monoclinic Ac2NSBr (space group C2/m, No. 12) by r2SCAN+rVV10 => unit cell volume (20 atoms) 563.4 Å³
cubic YAl2 (space group Fd-3m, No. 227) by r²SCAN => unit cell volume (Z = 8) 484.6 Å³
α-Ta by GGA-PBEsol => unit cell volume (2 atoms) 35.30 Å³, volume per atom 17.65 Å³
tetragonal ZrAg5 (space group P4/mmm, No. 123) by GGA-PBEsol => unit cell volume 104.5 Å³, number of formula units Z 1
monoclinic HfZr2Pd4As4 (space group Pm, No. 6) by GGA-PBEsol => unit cell volume 194.5 Å³, number of atoms in the cell 11
trigonal Mg3Zn3Mn2Mo7ON14 (space group P3m1, No. 156) by r²SCAN => unit cell volume 293.1 Å³, number of atoms in the cell 30
Sr2Ca2MgIn3 (space group R3m) by GGA-PBEsol => unit cell volume (hexagonal axes) 722.5 Å³, number of formula units Z 3
triclinic Zn2(OH)4·5H2O (space group P1, No. 1) by r2SCAN+rVV10 => unit cell volume (25 atoms) 196.8 Å³
K3Tl2InO6 (space group C2/m) by r²SCAN => unit cell volume 367.2 Å³, number of atoms in the cell 24
cubic CdTe by SevenNet-0 (machine-learned potential) => unit cell volume (8 atoms) 291.4 Å³
rhombohedral Sr2NiZrO6 (space group R-3, No. 148) by r2SCAN+U => unit cell volume (hexagonal axes, Z = 3) 361.8 Å³
RbCl3 (space group I4/mmm) by PET-MAD-S 1.6 (machine-learned potential) (remark: doubtful: it relaxed to a cell whose proportions differ from the given one's by over 8%) => unit cell volume 234.9 Å³, number of atoms in the cell 8
Ni2SiGe (space group Pmc21) by GGA-PBEsol => unit cell volume 99.81 Å³, number of formula units Z 2
orthorhombic Cs2Zn3S4 (space group Ibam, No. 72) by r2SCAN+rVV10 => unit cell volume (36 atoms) 903.6 Å³
orthorhombic HfTiNb2Ge2 (space group Fmm2, No. 42) by r²SCAN => unit cell volume 422.5 Å³, number of formula units Z 4, volume per atom 17.61 Å³
monoclinic Ga3Ge (space group C2/m, No. 12) by GGA-PBE => unit cell volume 309.2 Å³, number of atoms in the cell 16
fluorite-type AuGa2 by LAK => unit cell volume (Z = 4) 240.4 Å³
tetragonal FeAlGe (space group I4mm, No. 107) by r²SCAN => unit cell volume 78.42 Å³, number of formula units Z 2, volume per atom 13.07 Å³
orthorhombic La3LuSe6 (space group Pnnm, No. 58) by rVV10 => unit cell volume 1122 Å³, number of formula units Z 4
orthorhombic Cr3Pt3Au2 (space group Cmmm, No. 65) by r²SCAN (remark: not the ground state) => unit cell volume 250.3 Å³, number of formula units Z 2, volume per atom 15.65 Å³
B2 CoFe (space group Pm-3m) by MACE-MPA-0 (machine-learned potential) => unit cell volume (2 atoms) 23.32 Å³, volume per atom 11.66 Å³
orthorhombic CaCu2O3 (space group Pmmn, No. 59) by GGA-PBEsol => unit cell volume 145.3 Å³, number of atoms in the cell 12
orthorhombic NiIn2O5 (space group Cmcm, No. 63) by r2SCAN+U => unit cell volume 728.3 Å³, number of formula units Z 8, volume per atom 11.38 Å³
tetragonal GeSnTe2 (space group P4/mmm, No. 123) by HSE06 => unit cell volume 117.4 Å³, number of formula units Z 1
KCuTeN2 (space group P-4m2) by GGA-PBE => unit cell volume 99.25 Å³, number of formula units Z 1
ScTiP (space group P4/nmm) by GGA-PBEsol => unit cell volume 96.80 Å³, number of atoms in the cell 6
HgMnTeO6 (space group P312) by r2SCAN+U => unit cell volume (Z = 1) 111.0 Å³, volume per atom 12.33 Å³
tetragonal Pd2AgCu3 (space group P4/mmm, No. 123) by HISS => unit cell volume 83.53 Å³, number of atoms in the cell 6
monoclinic AgAsBr4 (space group C2/m, No. 12) by MACE-MPA-0+D3(BJ) (machine-learned potential) => unit cell volume (Z = 2) 337.5 Å³
Li3Sr2US6 (space group C2/m) by r²SCAN => unit cell volume 550.8 Å³, number of formula units Z 2
cubic Ag (space group Fm-3m, No. 225) by r²SCAN => unit cell volume 69.14 Å³, number of atoms in the cell 4
ZrSi (space group Fm-3m) by r²SCAN => unit cell volume 157.7 Å³, number of atoms in the cell 8, volume per atom 19.72 Å³